Formula  Functional  Remark  Result
Ti2Pd on AlP(110)  r2SCAN with HSE06 band edges  this method failed its lab check  n-type barrier height 0.45 eV; p-type barrier height 1.81 eV
cubic TiN(100)/tetragonal Zn$_{3}$P$_{2}$(001) Schottky contact  r2SCAN+rVV10 with HSE06 band edges  this method failed a lab check: a barrier's change between two metals on one substrate  n-type barrier height 1.04 eV; p-type barrier height 0.126 eV
fcc Cu(111)/cubic Mg$_{3}$NF$_{3}$(100) Schottky contact  r2SCAN+rVV10 with HSE06 band edges  this method failed a lab check: a barrier's change between two metals on one substrate  n-type barrier height 2.47 eV; p-type barrier height 3.01 eV
body-centered cubic Na(100)/tetragonal Ba$_{2}$PbO$_{4}$(001) Schottky contact  r2SCAN+rVV10 with HSE06 band edges  this method failed a lab check: a barrier's change between two metals on one substrate  n-type barrier height -0.139 eV; p-type barrier height 2.55 eV
orthorhombic TiGe$_{2}$(010)/orthorhombic FeP$_{2}$(001) Schottky contact, coincidence cell 4  r2SCAN+rVV10 with HSE06 band edges  this method failed a lab check: a barrier's change between two metals on one substrate  n-type barrier height 0.830 eV; p-type barrier height 0.784 eV
amorphous Al0.8Ge0.2O1.6 on 4H-SiC  r2SCAN with hybrid band edges  a learned potential made the glass; this method failed a lab check: barrier for electrons  conduction-band offset ΔE$_{c}$ (barrier for electrons) 0.841 eV
B2 NdCd(110)/tetragonal SrCu$_{2}$O$_{2}$(100) Schottky contact  r2SCAN+rVV10 with HSE06 band edges  this method failed a lab check: a barrier's change between two metals on one substrate; 4f levels left out  n-type barrier height 0.67 eV; p-type barrier height 2.42 eV
AuGa on AlGaAs2(001)  r2SCAN with HSE06 band edges  this method failed its lab check  n-type barrier height 1.06 eV; p-type barrier height 0.68 eV